First-principles data

Calculations on P6_3/mmc Co (10-11)/P2/c NiWO4 (010) with r2SCAN+rVV10 yield a shortest interatomic distance across the interface of 1.93 angstrom and an interface dipole barrier of 0.32 eV.